r2SCAN gives CaLaAl4 (F-43m) a mean atomic volume of 21.9 Å³/atom.
r²SCAN+rVV10 predicts that tetragonal AgSiTe₂ (P4/nmm) has a mean atomic volume of 24.2 Å³/atom.